Simulation summary

* CaAlAsO [P63mc, No. 186]: PBEsol cell volume (Z = 2) 146.3 Å³
* Li2SrAg2P2 [R-3m, No. 166]: r2SCAN cell volume (hexagonal axes) 388.8 Å³, number of atoms in the cell 21